crystal  symmetry  case  method  remark  result
B2SbAs  No. 8  -  DFT-HSE06  -  volume 15.7 Å³/atom
Ag2RbCsSSe  No. 38  -  PET-MAD-S 1.6+D3(BJ) (machine-learned potential)  -  formation energy -0.78 eV/atom
LaNiPdAl5  Imm2  -  DFT-r2SCAN  -  plasma frequency 4.87 eV; rms Fermi velocity 7.32 ×10⁵ m/s; resistivity times mean free path 16.0 ×10⁻¹⁶ Ω m²; lowest plasma frequency 4.36 eV; highest plasma frequency 5.24 eV; resistivity times mean free path along best axis 13.5 ×10⁻¹⁶ Ω m²
InPd2Li  No. 225  -  optB88-vdW  -  density of states within about 0.2 eV of the Fermi level 0.418 states/eV per atom; mean Fermi velocity 7.667 10⁵ m/s
SnF4  No. 88  -  DFT-r2SCAN  -  hole mass (in the ab plane) 8.9 m_e; hole mass (along c) 2.1 m_e
GaIn3Pt2Ca2  No. 8  -  DFT-r2SCAN  -  field gradient Vzz (Ga) 6.54 ×10²¹ V/m²; field gradient's asymmetry (Ga) 0.13; quadrupole coupling size (Ga) 27.0 MHz; highest NQR line (Ga) 13.5 MHz
Ga2InN3  No. 9  -  DFT-r2SCAN  -  elastic constant (C46) -36.8 GPa
MgHfMoO6  P42nm  O vacancy, site 4c at 0.21 0.21 0.17  DFT-HSE06  further charges may be stable  transition level above valence band (+2/+1) 2.47 eV; transition level below conduction band (+2/+1) 0.61 eV
Bi5LaO9  No. 8  -  DFT-r2SCAN  -  refractive indices for light polarised (at θ = 84° from z and φ = 0° from x) 2.330; refractive indices for light polarised (at θ = 6° from z and φ = 180° from x) 2.385; refractive indices for light polarised (along b) 2.424
YCuTeS  P21/c  Cu on Y's site, in the growth that favours it most  r2SCAN with HSE06 band edges  further charges may be stable  formation energy with Fermi level in mid gap 1.34 eV
Mg2Rh4AlSi  P4/mmm  -  DFT-r2SCAN  -  states at the Fermi level 0.18 per eV per atom
ScNiSn  F-43m  (110) surface, 8.6 Å film  DFT-PBEsol  -  work function 3.77 eV